DFT results

Task: estimate the HISS result for Cd2Mg3S2Te3 [R3m, No. 160] (+2% biaxial strain in the (0001) plane, other dimensions held).
Answer: calculated minimum vertical band gap 1.837 eV, total energy per atom referenced to zero strain 7.509 meV atom⁻¹ and mean biaxial stress (tension positive) 1.944 GPa

Q: What does r²SCAN give for Mn3Pd4Sn [I4/mmm, No. 139]?
A: The saturation magnetic polarisation J_s is 0.43 T and the spin polarisation P(E_F) is -12 %.

Q: What does r²SCAN+rVV10 give for MgCdTe2 [P-4m2, No. 115]?
A: The EFG V_zz (Te) is -9.60 ×10²¹ V/m² and the EFG asymmetry parameter η at the Te site is 0.94.

Task: estimate the r²SCAN result for MgSe2O7 [P-1, No. 2].
Answer: formation enthalpy -1.14 eV atom⁻¹

Task: estimate the r²SCAN result for PrGa2Al2 [I4/mmm, No. 139].
Answer: Pr 5d partial density of states at the Fermi level per eV per Pr atom 0.69, Ga 4s partial density of states at the Fermi level per eV per Ga atom 0.099, Ga 4p partial density of states at the Fermi level per eV per Ga atom 0.32 and Al 3p partial density of states at the Fermi level per eV per Al atom 0.15

Task: estimate the r²SCAN+rVV10 with HSE06 band edges result for SnO(001) with a TiC(100) overlayer (remark: this method failed a lab check: a barrier's change between two metals on one substrate).
Answer: n-SBH -0.30 eV and p-SBH 0.54 eV

Task: estimate the r²SCAN+rVV10 result for Tl3USn2Se6 [C2/m].
Answer: formation enthalpy -0.76 eV atom⁻¹

Q: What does r²SCAN give for Sr3Mg2In [P-3m1, No. 164]?
A: The Sr 4d partial density of states at the Fermi level per eV per Sr atom is 0.72, the In 5s partial density of states at the Fermi level per eV per In atom is 0.027 and the In 5p partial density of states at the Fermi level per eV per In atom is 0.65.

Task: estimate the r²SCAN+D3(BJ) result for Ga3AlSe3S [P3m1, No. 156] (+0.75% biaxial strain in the (0001) plane).
Answer: atomic volume 24.0 Å³/atom

Q: What does r²SCAN give for tin ditelluride [P-3m1, No. 164]?
A: The formation enthalpy is -0.13 eV atom⁻¹.

Q: What does r²SCAN give for Hf5Mn4Cu [P4/mmm, No. 123]?
A: The Hf 5d partial density of states at the Fermi level per eV per Hf atom is 0.71, the Mn 3d partial density of states at the Fermi level per eV per Mn atom is 0.82 and the Cu 3d partial density of states at the Fermi level per eV per Cu atom is 0.22.

Task: estimate the r²SCAN result for Pt5Ga2 [Pnma, No. 62].
Answer: Pt 5d partial density of states at the Fermi level per eV per Pt atom 0.48, Ga 4s partial density of states at the Fermi level per eV per Ga atom 0.060 and Ga 4p partial density of states at the Fermi level per eV per Ga atom 0.13

Q: What does r²SCAN give for Na3Ca3InP4 [P63mc, No. 186] (remark: signs depend on the cell's orientation)?
A: The second-harmonic generation coefficient d31 is -15.9 pm/V and the second-harmonic generation coefficient d33 is 8.03 pm/V.

Q: What does r²SCAN give for CoPdZn2 [P4/mmm]?
A: The EFG V_zz (Co) is -0.95 ×10²¹ V/m², the EFG asymmetry parameter η at the Co site is 0.00, the Co quadrupolar coupling constant C_Q (absolute value) is 9.62 MHz, the highest-frequency Co NQR line is 2.06 MHz, the EFG V_zz (Pd) is 4.05 ×10²¹ V/m² and the EFG asymmetry parameter η at the Pd site is 0.00.

Q: What does r²SCAN give for MgIn3 [Pm-3m]?
A: The real part ε_1 of the complex permittivity for 633 nm light is -41 and the dielectric loss factor ε″ at 633 nm wavelength is 16.

Q: What does HSE06 give for SrCdIn2Cl6 [P4mm]?
A: The calculated electronic band gap is 4.13 eV.

Task: estimate the r²SCAN result for Lu6SeO12 [R-3, No. 148].
Answer: electron band mass 0.92 m₀

Q: What does r²SCAN give for La6Al2O [Fm-3m, No. 225] (+1.5% uniaxial strain along [110], other dimensions held) (remark: without LO-TO splitting)?
A: The ω_max(Γ) is 274 cm^-1.

Q: What does r²SCAN with HSE06 band edges give for the V_O defect in Bi7Nb3O18 [P1, No. 1] (site 1a at 0.31 0.47 0.93) (remark: further charges may be stable)?
A: The spectral width of the emission at T = 300 K (h⁺ capture, initial q = 0) is 0.49 eV.

Task: estimate the r²SCAN+rVV10 with HSE06 band edges result for BeO(10-10) covered by PbI2(0001) [4H polytype].
Answer: ΔE_v (PbI2 relative to BeO) 1.97 eV and ΔE_c (PbI2 relative to BeO) -5.43 eV

Task: estimate the r²SCAN result for dibarium magnesium disilicate (010) [C2/c, No. 15] (terminated by 2 Ba, with 2 O beneath, from the bulk band edges).
Answer: VBM depth below vacuum 4.15 eV

Task: estimate the r²SCAN+rVV10 result for I4/mmm In(001) on Pnma Ir2Si(001).
Answer: work of separation 2.55 J/m2, shortest distance across the interface 2.63 Å and ΔΦ (In relative to Ir2Si) -1.09 eV

Task: estimate the r²SCAN result for ScCuSi [P21/m, No. 11].
Answer: CIELAB lightness L* 77, CIELAB a* -2, colour coordinate b* 2 and chroma C* 3

Q: What does r²SCAN+rVV10 shifted to the HSE06 gap give for C6H18CaN2O7 [C2/c]?
A: The n(589 nm) at 53° from c is 1.51, the refractive index along the b axis at 589 nm is 1.57 and the refractive index n at 33° from [100] (λ = 589 nm) is 1.62.